tetragonal TbCsTe4 (space group P4/nbm)
functional: r2SCAN+rVV10
effective mass of holes in the a–b plane: 0.26 m₀

cubic Xe(110)/rhombohedral RbLaSe2(10-14), lattice match 2
functional: r2SCAN+rVV10
work per unit area to separate the interface into two free surfaces: 0.129 J/m2
shortest nearest-neighbor distance across the interface: 3.65 Å
dipole potential step across the interface: -0.204 eV

orthorhombic Fe3NaO5 (space group Pnnm)
functional: r2SCAN+U
electron m* (∥ c): 1.2 m₀

orthorhombic CrTi2CN2 (010) (space group Immm), 8.3 Å film
functional: r2SCAN+rVV10
remark: doubtful: it includes the strain energy of another functional's geometry
surface energy per unit area: 1.86 J/m2

triclinic C26H36N2O6P2 (space group P-1)
functional: r2SCAN+rVV10
electron m* (∥ c): 6.8 m₀
effective mass of electrons at an angle of 8° to the normal of the (100) plane: 12 m₀
conduction-band effective mass 10° off the ac-plane normal: 29 m₀

rhombohedral Ni8Mg3Ca (space group R3m)
functional: r²SCAN
remark: metallic, and in good metals electrons carry most of the heat
K/μ: 2.04
longitudinal sound velocity vL: 5.87 km/s
transverse wave speed cT: 3.20 km/s
average sound speed v_avg: 3.57 km/s
TD: 447 K
κL,min: 1.2 W m-1 K-1

1T-ZrS2 (space group P-3m1)
functional: r2SCAN+rVV10
Vzz at the Zr nucleus: -0.56 ×10²¹ V/m²
Zr-site field-gradient asymmetry parameter: 0.00
magnitude of CQ(Zr): 2.38 MHz
Zr NQR frequency ν_NQR (highest line): 0.715 MHz
Vzz at the S nucleus: -0.089 ×10²¹ V/m²
S-site field-gradient asymmetry parameter: 0.00

SrCdO2 (space group Pnma), carriers: electrons
functional: HSE06
HSE06 electron effective mass along the lightest direction: 0.30 m₀
HSE06 electron effective mass along the heaviest direction: 0.33 m₀
assured m*_DOS,e (HSE06): 0.31 m₀
HSE06 Fermi surface complexity factor for electrons: 1
assured Fermi surface complexity factor for electrons from HSE06: 1
HSE06 minimum direct CB1–CB2 splitting near the CBM: 1.49 eV

orthorhombic CuAgS (space group Pnma), n-type conduction
functional: r2SCAN + SOC
remark: The undoped crystal's own electrons and holes change the coefficient by 10 μV/K or more up to 10¹⁸ per cm³ at 600 K and up to 10¹⁹ at 900 K, and the second set's often at heavier doping and lower temperature too. Those values hang on the gap, and on giving electrons and holes the same relaxation time. r2SCAN usually makes a gap too narrow
max. power factor/τ (Seebeck magnitude ≥ 100 μV/K, T = 300 K): 25 ×10¹⁰ W/(m K² s)

monoclinic ErSrF5 (space group P21/c)
functional: HSE06
remark: 4f levels left out
calculated bandgap: 9.58 eV

tetragonal Ti2Si (space group I4/mcm)
functional: HSE06
frequency of the lowest Γ-point optical mode (negative values denote imaginary frequencies): 145.7 cm-1

tetragonal SnBeTl2Te4 (space group I-42m)
functional: r2SCAN+rVV10
cell volume per atom: 30.7 Å^3/atom